Computed values

the interface of β-(Al0.375Ga0.625)2O3 with β-(Al0.75Ga0.25)2O3, coherently strained to (001)-oriented β-(Al0.375Ga0.625)2O3 was studied in a dielectric-dependent hybrid with spin–orbit coupling (remark: this method failed a lab check: barrier for holes), where its VBO (β-(Al0.375Ga0.625)2O3 − β-(Al0.75Ga0.25)2O3) equals 0.225 eV.

Within DFT (LDA), ZrGa2Ge (space group P4/mmm) is found to have an E_form of -0.43 eV atom⁻¹.

Within r²SCAN+rVV10, Pm-3m FeCo(110) on C2/c NdB3O6(10-1) (remark: this method failed a lab check: work of separation) is found to have a work of separation W_sep of 0.957 J/m2.

Within DFT-r2SCAN, VIr4Ga3 (space group I4/mmm) is found to have an average imaginary part of the interband relative permittivity (800–2500 nm) of 41.

Within MACE-MPA-0 (machine-learned potential), Pb2Mn2STe3 (space group C2/m) (remark: not the ground state; without LO-TO splitting) is found to have a top zone-centre optical mode of 157 cm⁻¹.

rhombohedral CsBiIn₂I₆ (space group R3, No. 146) was studied in r²SCAN+rVV10, where its occupied In 5s band center relative to the valence band maximum equals -3.31 eV, its per-atom electron population of the occupied In(5p) states equals 1.1, its per-atom electron population of the occupied I(5p) states equals 5.3 and its occupied I 5p band center relative to the valence band maximum equals -2.55 eV.

monoclinic Ca₅GaBi₆ (space group C2/m, No. 12) was studied in r²SCAN+rVV10, where its E_form equals -0.70 eV atom⁻¹.

Within r²SCAN+rVV10, cubic Ba₂SnSbO₆(1 1 1) (space group Fm-3m, No. 225) is found to have a surface energy per unit area of 0.60 J/m2.

Within DFT-HSE06, CaScGa (space group Pnma) is found to have a calculated band gap E_g of 0.43 eV.

Within DFT-HSE06, the Ruᵢ defect in non-crystalline Si₃N₄ (mean value for the sites sampled) (remark: this method failed its lab check in oxides; a learned potential made the glass) is found to have a double donor level (2+/+) above E_v of 1.14 eV, a double donor level (2+/+) below E_c of 3.07 eV, a donor level (+/0) above E_v of 2.03 eV and a donor ionization energy (+/0) of 2.18 eV.

tetragonal EuHCl (space group P4/nmm, No. 129) was studied in r²SCAN shifted to the HSE06 gap, where its calculated absorption onset energy minus bandgap equals 0.07 eV, its optical absorption edge at 10 μm⁻¹ (direct transitions only) equals 3.28 eV, its α_dir(589 nm) equals 0.00 per μm and its theoretical maximum power conversion efficiency of a 0.5 μm thick solar cell from direct absorption equals 14.6 %.

Within r²SCAN with HSE06 band edges, Cu vacancy in stannite CuZn2InS4 (space group I-42m) (in the growth that favours it most) is found to have an energy of formation for net charge 0 with the electron chemical potential at the VBM of 1.08 eV and an energy of formation for net charge -1 with the electron chemical potential at the VBM of 1.21 eV.

trigonal Ba₃OS₂ (space group P-3m1, No. 164) was studied in r²SCAN and r²SCAN+rVV10, where its electronic dielectric constant equals 4.42, its ionic dielectric constant equals 20.7, its refractive index (RI) equals 2.10, its n_max − n_min equals 0.016, its normal-incidence reflectivity from ε_∞ equals 0.126 and its electronic polarizability equals 21.5 Å³ per formula unit.

The (Nᵢ + Nᵢ) complex in monoclinic HfO₂ (space group P2₁/c, No. 14) was studied in PBE0 (remark: the host may rearrange around N_i–N_i(-4); N_i–N_i(-4) may not be converged; N_i(-3) can rearrange into a lower defect; the host may rearrange around N_i(-3); N_i can rearrange into a lower defect), where its binding energy of the complex (Nᵢ′′′ + Nᵢ′ -> (Nᵢ–Nᵢ)′′′′, isolated defects minus complex) equals 1.11 eV.

Within r²SCAN+U, monoclinic LiMn₂P₃O₁₀ (space group P2₁/m, No. 11) is found to have a Néel temperature of 12 K, a mean-field transition temperature T_MF of 24 K and a Curie–Weiss temperature of -19 K.

Within DFT (LDA), monoclinic C₅H₈Cl₈V₂O₅ (space group P2₁/c, No. 14) is found to have a directionally averaged hole effective mass (harmonic mean) of 5.493 m₀.

Within r²SCAN with HSE06 band edges, the C_O defect in α-PbO2-type SnO₂ (space group Pbcn, No. 60) (at the defect's most favorable μ limit) (remark: further charges may be stable) is found to have an energy of formation for net charge +4 with the electron chemical potential at the VBM of -4.24 eV, an energy of formation for net charge +3 with the electron chemical potential at the VBM of -1.90 eV, an energy of formation for net charge +1 with the electron chemical potential at the VBM of 1.91 eV, an energy of formation for net charge 0 with the electron chemical potential at the VBM of 4.67 eV and an energy of formation for net charge -1 with the electron chemical potential at the VBM of 7.65 eV.

Within DFT-PBEsol, rhombohedral RbIO₃ (space group R3m, No. 160) (fixed CsIO₃ cell) is found to have a min. optical phonon freq. at Γ (imag. as negative) of 56.52 cm⁻¹, a mean clamped-ion dielectric constant of 3.430, an orientationally averaged refractive index in the long-wavelength limit of 1.852 and an optical birefringence (extraordinary minus ordinary) of -0.140.

Within r²SCAN with HSE06 band edges, the N_O defect in orthorhombic CsNaTiO₃ (space group Cmcm, No. 63) (reduced coordinates (0.29, 0, 0), position 8e) is found to have a number of unpaired electrons in the +2 charge state of 1, a number of unpaired electrons in the +1 charge state of 0.00, a number of unpaired electrons in the 0 charge state of 1 and a number of unpaired electrons in the -1 charge state of 0.00.

Within DFT-r2SCAN, tetragonal BaSrTiO₄ (space group I4mm, No. 107) is found to have a formation energy relative to the convex hull of 24 meV atom⁻¹, a cohesion energy of 6.13 eV atom⁻¹ and a D_calc of 5.52 g/cm^3.

Nb5B2As (space group I4/mcm) was studied in DFT-r2SCAN, where its density of electronic states at ε_F equals 0.25 per eV per atom.

Within r²SCAN+rVV10, rhombohedral RbK₂BiBr₆ (space group R3, No. 146) is found to have an atomic volume of 39.2 Å³/atom.

Within DFT-r2SCAN, monoclinic Zn₃Al (space group C2/m, No. 12) is found to have a DOS within ~0.2 eV of E_F of 0.265 states/eV per atom and a mean carrier speed at the Fermi energy of 14.04 10⁵ m/s.

monoclinic ordered Mg₀.₇₅Zn₀.₂₅O (space group Cm, No. 8) (temperature: 300 K) was studied in DFT-r2SCAN, where its cubic-to-harmonic force ratio in percent at classical thermal displacements equals 19, its percentage contribution of four-phonon processes to the scattering of heat-carrying phonons equals 5 and its coherences' conductivity κ_C as a percentage of total lattice thermal conductivity equals 1.

AgAlCl5 (space group C2/c) (at 300 K) was studied in r²SCAN+rVV10, where its upper cut-off frequency enclosing 50% of the integrated spectral thermal conductivity κ(ω) for 100 nm grains equals 36 cm⁻¹ and its upper cut-off frequency enclosing 90% of the integrated spectral thermal conductivity κ(ω) for 100 nm grains equals 217 cm⁻¹.

Within r²SCAN with HSE06 band edges, the Se_O defect in monoclinic YScO₂Se (space group P2₁/m, No. 11) (Wyckoff site 2e at 0.97, 0.25, 0.1, growth conditions giving the lowest defect formation energy) is found to have a formation energy with the Fermi level at midgap of 2.49 eV.

tetragonal GdYCu₂O₂S₂ (space group P4mm, No. 99) was studied in DFT-r2SCAN, where its effective hole mass parallel to the ab plane equals 0.92 m₀ and its m*_h,∥c equals 4.0 m₀.

Within r²SCAN+rVV10, the (11-22) surface of hexagonal La2O3 (space group P-3m1) is found to have a surface energy per unit area of 1.21 J/m2.

The Vac_Sr× defect in tetragonal SrPdSb (space group I4₁md, No. 109) (30-atom cell, μ_i = μ_i(pure element)) was studied in DFT-PBEsol, where its defect formation enthalpy ΔH_f equals 3.96 eV.

Within DFT-r2SCAN, RbPrSe2 (space group R-3m) is found to have a net magnetic moment μ of 0.50 μB/atom.

CaGeI4 (space group C2/m) was studied in r²SCAN+rVV10, where its electron effective mass parallel to the layers equals 0.33 m₀, its conduction-band density-of-states effective mass equals 0.55 m₀, its effective DOS N_c (T = 300 K) equals 1e+19 per cm³, its energy difference between the first and second conduction bands equals 0.56 eV, its hole eff. mass equals 1.2 m₀ and its intralayer hole effective mass equals 1.0 m₀.

Within DFT-r2SCAN, Sc2ZrAlN (space group P4/mmm) is found to have a modulus of the zirconium nuclear quadrupole coupling e²Qq/h of 74.6 MHz, a highest nuclear quadrupole resonance frequency of zirconium of 22.4 MHz, an EFG V_zz (Al) of 0.27 ×10²¹ V/m², a η_Q(Al) of 0.00, a modulus of the aluminum nuclear quadrupole coupling e²Qq/h of 0.943 MHz and a highest nuclear quadrupole resonance frequency of aluminum of 0.283 MHz.